Computed values

SrKAsCl₆ [P312, #149] was studied in r2SCAN+rVV10, where its energy above hull (E_hull) equals 85 meV/atom, its cohesion energy equals 3.35 eV atom⁻¹ and its density ρ equals 2.51 g/cm3.
Within r2SCAN+rVV10, Bi₂DyNa₃Se₆ [C2/m, #12] (remark: 4f levels left out) is found to have an energy above hull (E_hull) of 3 meV/atom, a density ρ of 5.99 g/cm3 and a formation enthalpy with spin-orbit coupling of -1.189 eV atom⁻¹.
EuBe₂B₂O₆ [Fddd, #70] was studied in DFT (r2SCAN), where its energy above hull (E_hull) equals 39 meV/atom, its cohesion energy equals 6.46 eV atom⁻¹ and its density ρ equals 4.27 g/cm3.
Sn₃P₂O₈ [C2/c, #15] was studied in DFT (r2SCAN), where its energy above hull (E_hull) equals 23 meV/atom, its cohesion energy equals 4.99 eV atom⁻¹, its density ρ equals 4.38 g/cm3 and its formation enthalpy with spin-orbit coupling equals -1.963 eV atom⁻¹. In the lab, Sn3P2O8 (amorphous) shows a density of 3.823 g/cm³ (290 K).
Within r2SCAN+rVV10, RbH2SeI [Pmma] is found to have an energy above hull (E_hull) of 35 meV/atom, a cohesion energy of 2.59 eV atom⁻¹, a density ρ of 3.12 g/cm3 and a formation enthalpy with spin-orbit coupling of -0.651 eV atom⁻¹.
CsNdMo2O8 [P-3m1] was studied in DFT (r2SCAN) (remark: 4f levels left out), where its energy above hull (E_hull) equals 45 meV/atom and its density ρ equals 3.69 g/cm3.
C₁₂H₁₂CrO₆ [R3c, #161] was studied in r2SCAN+rVV10, where its energy above hull (E_hull) equals 336 meV/atom, its cohesion energy equals 4.93 eV atom⁻¹ and its density ρ equals 1.71 g/cm3.
Within DFT (r2SCAN), AuCuF₆ [P2₁/c, #14] is found to have an energy above hull (E_hull) of 44 meV/atom, a cohesion energy of 2.94 eV atom⁻¹, a density ρ of 5.78 g/cm3 and a formation enthalpy with spin-orbit coupling of -1.383 eV atom⁻¹.
BiYbBa₂Na₃Sb₂ [Amm2, #38] was studied in r2SCAN+rVV10, where its energy above hull (E_hull) equals 29 meV/atom, its cohesion energy equals 2.99 eV atom⁻¹, its density ρ equals 5.46 g/cm3 and its formation enthalpy with spin-orbit coupling equals -0.950 eV atom⁻¹.
Within r2SCAN+U, FeV5(PO4)6 [P1] is found to have an energy above hull (E_hull) of 49 meV/atom and a density ρ of 3.42 g/cm3.
HfUSrS₆ [P3̄1c, #163] was studied in r2SCAN+rVV10, where its energy above hull (E_hull) equals 94 meV/atom, its cohesion energy equals 5.38 eV atom⁻¹, its density ρ equals 4.90 g/cm3 and its formation enthalpy with spin-orbit coupling equals -1.725 eV atom⁻¹.
C₂₂H₁₂Cl₂ [P2₁/c, #14] was studied in r2SCAN+rVV10, where its energy above hull (E_hull) equals 174 meV/atom, its cohesion energy equals 5.55 eV atom⁻¹ and its density ρ equals 1.58 g/cm3.
Within r2SCAN+rVV10, RaTe₃ [P4̄2₁m, #113] is found to have an energy above hull (E_hull) of 0.0 meV/atom, a cohesion energy of 3.35 eV atom⁻¹, a density ρ of 6.86 g/cm3 and a formation enthalpy with spin-orbit coupling of -1.045 eV atom⁻¹.
Within r2SCAN+rVV10, C₈H₈Cl₂CoN₄S₂ [C2/c, #15] is found to have an energy above hull (E_hull) of 255 meV/atom, a cohesion energy of 4.68 eV atom⁻¹ and a density ρ of 1.89 g/cm3.
C₁₈H₂₂N₄O₄ [P1̄, #2] was studied in r2SCAN+rVV10, where its energy above hull (E_hull) equals 196 meV/atom, its cohesion energy equals 4.81 eV atom⁻¹ and its density ρ equals 1.44 g/cm3.
Within DFT (r2SCAN), weberite-type NbNd₃O₇ [Pnma, #62] (remark: 4f levels left out) is found to have an energy above hull (E_hull) of 0.0 meV/atom and a density ρ of 6.62 g/cm3.
Within r2SCAN+rVV10, Ag₂CsBr₃ [Cmcm, #63] is found to have an energy above hull (E_hull) of 21 meV/atom, a cohesion energy of 2.89 eV atom⁻¹ and a density ρ of 4.97 g/cm3.
Within r2SCAN+rVV10, SrY2Se4 [Pnma] is found to have an energy above hull (E_hull) of 0.0 meV/atom, a cohesion energy of 5.34 eV atom⁻¹ and a density ρ of 5.01 g/cm3. In the lab, SrY2Se4 (Pnma) shows a density of 5 g/cm³ (CaFe2O4 type, X-ray density).
Within r2SCAN+U, PuSrNa₂Br₈ [P2/m, #10] is found to have an energy above hull (E_hull) of 47 meV/atom and a density ρ of 4.04 g/cm3.
Within r2SCAN+U, MoCeO₄Br [Pc, #7] (remark: One compound that might be among its lowest competing phases, CeMo16O44 (space group R-3, with 61 atoms in its primitive cell), went uncalculated, so the energy above the hull may be too low) is found to have an energy above hull (E_hull) of 0.0 meV/atom.
Ce₂NaN₃ [Immm, #71] was studied in DFT (r2SCAN), where its energy above hull (E_hull) equals 0.0 meV/atom, its cohesion energy equals 5.21 eV atom⁻¹ and its density ρ equals 6.12 g/cm3.
Within r2SCAN+U, rhombohedral Fe₂S₃O₁₂ is found to have an energy above hull (E_hull) of 0.0 meV/atom and a density ρ of 3.02 g/cm3. Measurements on Fe2S3O12 (R-3) find a density of 3.097 g/cm³.
Within DFT (r2SCAN), HfBa₄O₆ [R3̄c, #167] is found to have an energy above hull (E_hull) of 58 meV/atom, a cohesion energy of 5.99 eV atom⁻¹, a density ρ of 6.80 g/cm3 and a formation enthalpy with spin-orbit coupling of -3.123 eV atom⁻¹.
α-Ho₂Si₂O₇ was studied in DFT (r2SCAN) (remark: 4f levels left out), where its energy above hull (E_hull) equals 9 meV/atom and its density ρ equals 6.39 g/cm3. Experimentally, Ho2Si2O7 (P-1) has a density of 6.15 g/cm³ (type B (triclinic), powder, X-ray density).
K2Mn2CrO6 [C2] was studied in r2SCAN+U, where its energy above hull (E_hull) equals 22 meV/atom and its density ρ equals 3.95 g/cm3.
C7H9N2O4P [P-1] was studied in r2SCAN+rVV10, where its energy above hull (E_hull) equals 194 meV/atom, its cohesion energy equals 4.90 eV atom⁻¹ and its density ρ equals 1.65 g/cm3.
VCa₂F₈ [C2/m, #12] was studied in r2SCAN+U, where its energy above hull (E_hull) equals 0.0 meV/atom and its density ρ equals 3.26 g/cm3.
LaBaLiS₃ [Pnma, #62] was studied in r2SCAN+rVV10, where its energy above hull (E_hull) equals 0.0 meV/atom, its cohesion energy equals 5.18 eV atom⁻¹ and its density ρ equals 4.38 g/cm3.
Within r2SCAN+rVV10, GaSb₃Se₆ [Cmc2₁, #36] is found to have an energy above hull (E_hull) of 91 meV/atom, a cohesion energy of 3.06 eV atom⁻¹, a density ρ of 5.22 g/cm3 and a formation enthalpy with spin-orbit coupling of -0.293 eV atom⁻¹.
Within DFT (r2SCAN), ErSeO₃Cl [Pnma, #62] (remark: 4f levels left out) is found to have an energy above hull (E_hull) of 0.0 meV/atom and a density ρ of 5.05 g/cm3.
hydroboracite (CaMgB₆O₈(OH)₆·3H₂O) was studied in DFT (r2SCAN), where its energy above hull (E_hull) equals 0.0 meV/atom, its cohesion energy equals 5.13 eV atom⁻¹ and its density ρ equals 2.19 g/cm3. In the lab, CaMgB6O8(OH)6·3H2O (P2/c) shows a density of 2.15 g/cm³ (hydroboracite, measured specific gravity).
Within DFT (r2SCAN), ZrCrLiS₄ [Imma, #74] is found to have an energy above hull (E_hull) of 11 meV/atom, a cohesion energy of 4.72 eV atom⁻¹ and a density ρ of 3.34 g/cm3.